Computed values

derived from DFT (r²SCAN) gives alpha-Al2O3 an energy gap Eg of the r²SCAN calculation used as input to G₀W₀ of 7.14 eV. derived from DFT (r²SCAN) predicts that Sr4Ti3Nb2O15 in R-3m has an energy gap Eg of the r²SCAN calculation used as input to G₀W₀ of 2.17 eV.